Calculated properties

amorphous GeSiTeSe (atomic ratio Ge:Si:Te:Se = 29:24:31:16) / r2SCAN+rVV10 (remark: a learned potential made the glass) / harmonic specific heat at 100 K: 0.199 J g⁻¹ K⁻¹ / harmonic specific heat at 150 K: 0.241 J g⁻¹ K⁻¹ / harmonic specific heat at 200 K: 0.265 J g⁻¹ K⁻¹ / harmonic specific heat at 250 K: 0.279 J g⁻¹ K⁻¹ / harmonic specific heat at room temperature: 0.288 J g⁻¹ K⁻¹ / harmonic specific heat at 400 K: 0.297 J g⁻¹ K⁻¹
La3ZrIn12 (P4/mmm) / DFT (r2SCAN) / minimum In–In interatomic distance: 3.18 Å / shortest Zr–In distance: 3.18 Å / shortest La–In distance: 3.32 Å
rhombohedral TaNb4N5 (R-3m) / DFT (PBEsol) / density of states within about 0.2 eV of the Fermi energy: 0.459 states/eV per atom
Fe4ZnGaC2 (P-6m2) / DFT (r2SCAN) / N(E_F): 0.16 per eV per atom
orthorhombic Ag2NiF4 (Pbam) / r2SCAN+U / formation energy: -1.67 eV/atom
triclinic Sn3GeS8 (P1) / hybrid DFT (HSE06) / formation energy: -0.30 eV/atom
X2-Y2SiO5 (C2/c) / DFT (r2SCAN) / mean Bader effective charge Q_B of Y: 2.28 e / mean Bader effective charge Q_B of Si: 3.31 e / mean Bader effective charge Q_B of O: -1.57 e
tetragonal SrPt2GaAl (I-4m2), Au_Pt, 1 in 10 / DFT (PBEsol) / substitutional energy: 0.65 eV
triclinic Ag2SiTeS4 (P1) / r2SCAN+rVV10 / shear modulus: 14.1 GPa / elastic modulus: 38.3 GPa / Poisson's ratio ν: 0.35 / mass per unit volume: 4.77 g cm⁻³ / bulk modulus of elasticity: 37.4 GPa / universal anisotropy index (5G_V/G_R + K_V/K_R − 6): 2.0
monoclinic Ca3GaN3 (P2_1/c) / r2SCAN with spin–orbit coupling / spin-splitting energy ΔE (VB): 0.00 meV / valence-band linear Rashba/Dresselhaus spin-splitting coefficient: 0.00 eV Å / conduction-band spin splitting Δ_c: 0.00 meV / linear spin-splitting coefficient of the conduction band: 0.00 eV Å
Be2SeS (P-4m2), (112) surface / r2SCAN+rVV10 / γ_surf: 0.76 J/m2
Pt9CdIn2 (P-3m1) / HISS / density of states within about 0.4 eV of the Fermi energy: 0.547 states/eV per atom
BaMgWF7 (P21/c) / r2SCAN+U / shortest Mg–F distance: 1.91 Å / shortest W–F distance: 2.04 Å / shortest Ba–F distance: 2.62 Å
monoclinic barium yttrium tantalate (C2/m) / mTASK (remark: doubtful) / hole effective mass (harmonic mean over directions): 3.810 m_0
In2Ge2O7(010) on top of Y2Si2O7(010), lattice match 2 / r2SCAN+rVV10 / work of interfacial separation: 2.95 J/m2 / minimum distance across the interface d_min: 2.15 Å / interface dipole (ID): 1.53 eV
LiInMo2O8 (C2/c) / DFT (r2SCAN) / conduction-band effective mass: 3.90 m_0